First-principles data

Task: estimate the MS0 result for NbSeS [P-3m1] (P-3m1 ordering, 12% unlike pairs) (remark: doubtful: it includes the strain energy of another functional's geometry).
Answer: energy per atom referenced to the P-3m1-ordered phase with 25% unlike pairs -1.412 meV per atom